Pb₃SnTe₄ (lead tin telluride) [P4/mmm, No. 123] | DFT-PBE | unit-cell volume 278.7 Å³ | number of atoms in the cell 8
RbZnI₃ (rubidium zinc iodide) [Cmc2₁, No. 36] | DFT (r2SCAN) | unit-cell volume 889.3 Å³ | number of formula units Z 4
SrAg₂P (strontium silver phosphide) [I-4m2, No. 119] | DFT-PBEsol | unit-cell volume 184.4 Å³ | number of formula units Z 2
cesium ditungstate (Cs₂W₂O₇) [P2₁/c, No. 14] | r²SCAN+U+rVV10 | unit-cell volume 364.3 Å³ | number of formula units Z 2 | volume per atom 16.56 Å³
Mg₂CdZnSe₂S₂ [C2, No. 5] | vdW-DF | unit-cell volume (16 atoms) 421.6 Å³
IrVO₄ (iridium vanadium oxide) [Cc, No. 9] | DFT (r2SCAN) | unit-cell volume (Z = 4) 249.1 Å³ | volume per atom 10.38 Å³
BaAs₂O₆ [C2/c, No. 15] | DFT (r2SCAN) | unit-cell volume 513.4 Å³ | number of formula units Z 4
half-Heusler zirconium nickel tin | r²SCAN+D3 | unit-cell volume (Z = 4) 225.4 Å³ | volume per atom 18.78 Å³
intermetallic LaNiCu₂ [R3m, No. 160] | DFT (r2SCAN) | unit-cell volume (hexagonal axes) 215.3 Å³ | number of atoms in the cell 12
LiAl₂PN₄ [I-42m, No. 121] | DFT (r2SCAN) | unit-cell volume (Z = 2) 157.1 Å³ | volume per atom 9.820 Å³
gallium arsenide (GaAs) | MS2 | unit-cell volume (Z = 4) 183.8 Å³
BaCaAu₄Si₄ (barium calcium gold silicide) [Cmmm, No. 65] | MACE-MPA-0 (machine-learned potential) | unit-cell volume (20 atoms) 413.8 Å³
fcc cobalt | DFT (LDA) (remark: doubtful) | unit-cell volume (4 atoms) 38.35 Å³
Mn₄Pd₄Ge (manganese palladium germanide) [I4/mmm, No. 139] | r²SCAN+rVV10 (remark: not the ground state) | unit-cell volume (Z = 2) 265.5 Å³ | volume per atom 14.75 Å³
intermetallic TiPdZnAl [F-43m, No. 216] | rev-vdW-DF2 | unit-cell volume (Z = 4) 241.3 Å³ | volume per atom 15.08 Å³
In36TcTe18Se17 [P3m1] | r²SCAN+rVV10 | unit-cell volume 2294 Å³ | number of formula units Z 1